First-principles data

Task: estimate the HSE06 with spin-orbit coupling result for pyrite-type PbO₂.
Answer: E_inv (HSE06, negative for inverted bands) -0.09 eV and energy gap Eg from HSE06 with spin-orbit interaction 0.00 eV